{"compound": "D019 PtCo3", "space_group": "P6_3/mmc, no. 194", "method": "r²SCAN", "cell volume [Å³]": 96.00, "number of atoms in the cell": 8, "volume per atom [Å³]": 12.00}
{"compound": "olivine-type SnMg2S4", "method": "r2SCAN+rVV10", "cell volume (28 atoms) [Å³]": 604.5}
{"compound": "AlMg2Sc", "space_group": "Pmmm, no. 47", "method": "r²SCAN", "cell volume (4 atoms) [Å³]": 81.80}
{"compound": "delta-Al3Pd2", "method": "PET-OMat-S (machine-learned potential)", "cell volume (5 atoms) [Å³]": 81.33}
{"compound": "Tl3AsO4 (thallium(I) arsenate)", "space_group": "P6_3, no. 173", "method": "r²SCAN", "cell volume (16 atoms) [Å³]": 344.2, "volume per atom [Å³]": 21.51}
{"compound": "MgCr2O4 (magnesium chromite)", "space_group": "Fd-3m, no. 227", "method": "PBE+D3", "cell volume [Å³]": 579.0, "number of formula units Z": 8}
{"compound": "MnMgO2", "space_group": "Cm, no. 8", "method": "rigid-ion Morse (force field)", "remark": "doubtful: it relaxed to a cell whose proportions differ from the given one's by over 8%", "cell volume (Z = 2) [Å³]": 103.7}
{"compound": "ScLa3O6", "space_group": "R-3, no. 148", "method": "HSE06", "cell volume (hexagonal axes) [Å³]": 984.6, "number of formula units Z": 6}
{"compound": "Tm2CdS4", "space_group": "Fd-3m", "method": "r²SCAN", "cell volume (56 atoms) [Å³]": 1371}
{"compound": "Sn2PbSrO6", "space_group": "Amm2, no. 38", "method": "PBE", "cell volume (20 atoms) [Å³]": 280.1}
{"compound": "GaInSe2", "space_group": "P3m1, no. 156", "method": "vdW-DF", "cell volume [Å³]": 248.7, "number of formula units Z": 2}
{"compound": "Pd2CoLa8", "space_group": "C2/m, no. 12", "method": "r²SCAN", "cell volume [Å³]": 702.9, "number of formula units Z": 2, "volume per atom [Å³]": 31.95}
{"compound": "Ru7Ni", "space_group": "P-6m2, no. 187", "method": "PET-OMAD-S (machine-learned potential)", "cell volume [Å³]": 104.1, "number of formula units Z": 1}
{"compound": "AlGeS2", "space_group": "R-3m, no. 166", "method": "AM05", "cell volume (hexagonal axes, 12 atoms) [Å³]": 233.7, "volume per atom [Å³]": 19.47}
{"compound": "InSH", "space_group": "P-6m2, no. 187", "method": "HISS", "cell volume [Å³]": 42.39, "number of atoms in the cell": 3}
{"compound": "CSi3", "space_group": "R3m, no. 160", "method": "PBEsol", "cell volume (hexagonal axes) [Å³]": 170.5, "number of formula units Z": 3, "volume per atom [Å³]": 14.21}
{"compound": "Ga2AlB3As6", "space_group": "P3m1", "method": "PBE+D3(BJ)", "cell volume [Å³]": 195.0, "number of atoms in the cell": 12}
{"compound": "RuLa2N3", "space_group": "Immm, no. 71", "method": "r2SCAN+rVV10", "cell volume (12 atoms) [Å³]": 184.6}
{"compound": "Ti2Zr2C3", "space_group": "C2/m, no. 12", "method": "r²SCAN", "cell volume [Å³]": 187.6, "number of atoms in the cell": 14}
{"compound": "Au2Ta2C", "space_group": "R-3m, no. 166", "method": "HSE06", "cell volume (hexagonal axes, Z = 3) [Å³]": 230.2}
{"compound": "Sn2TaZrS8", "space_group": "C2/m, no. 12", "method": "r2SCAN+D3(BJ)-ATM+SOC", "cell volume [Å³]": 557.1, "number of atoms in the cell": 24, "volume per atom [Å³]": 23.21}
{"compound": "CoW", "space_group": "Pmma, no. 51", "method": "HSE06", "cell volume (Z = 2) [Å³]": 50.64}
{"compound": "PdNiSi4", "space_group": "P4/mmm", "method": "MACE-MPA-0 (machine-learned potential)", "cell volume (6 atoms) [Å³]": 89.85}
{"compound": "Bi7Al16NbSe32", "space_group": "I4", "method": "r²SCAN", "cell volume [Å³]": 3107, "number of atoms in the cell": 112}